Calculated properties

Calculations on monoclinic Cu10Te4S13 (Cm, #8) with r2SCAN meta-GGA yield a unit-cell volume (Z = 2) of 1089 Å³ and a volume per atom of 20.17 Å³. Calculations on trigonal LuHo2N3 (P-3m1, #164) with r2SCAN meta-GGA yield a unit-cell volume of 83.64 Å³ and a number of atoms in the cell of 6. With SevenNet-0 (machine-learned potential), we obtain for monoclinic In2Ba3Sb4 (C2/m, #12) a unit-cell volume of 667.6 Å³, a number of formula units Z of 2 and a volume per atom of 37.09 Å³. With r2SCAN meta-GGA, we obtain for tetragonal Rh4Ru (I4/m, #87) a unit-cell volume (10 atoms) of 136.7 Å³ and a volume per atom of 13.67 Å³. With MS-PBEl, we obtain for monoclinic TiZrSi2 (P21/m, #11) a unit-cell volume (8 atoms) of 131.0 Å³ and a volume per atom of 16.37 Å³. Calculations on CoPd3 (P4/mmm) with SOGGA yield a unit-cell volume (4 atoms) of 53.89 Å³. Calculations on orthorhombic SnIn2Pd6Sb (Pmm2, #25) with GGA-PBEsol yield a unit-cell volume of 184.3 Å³, a number of atoms in the cell of 10 and a volume per atom of 18.43 Å³. Calculations on orthorhombic AgMg2 (Imma, #74) with r2SCAN meta-GGA yield a unit-cell volume of 465.6 Å³, a number of atoms in the cell of 24 and a volume per atom of 19.40 Å³. With rigid-ion Morse (force field), we obtain for orthorhombic Zr2CaSrO6 (Imm2, #44) a unit-cell volume of 272.6 Å³ and a number of formula units Z of 2. Calculations on Hg3Cd5S7Se (P3m1) with r2SCAN meta-GGA yield a unit-cell volume (16 atoms) of 418.3 Å³. With PBE+D3(BJ), we obtain for NdLaBr4 (C2/m) a unit-cell volume of 342.5 Å³, a number of formula units Z of 2 and a volume per atom of 28.54 Å³. With GGA-PBE, we obtain for tetragonal strontium hafnium oxide a unit-cell volume (Z = 4) of 277.6 Å³.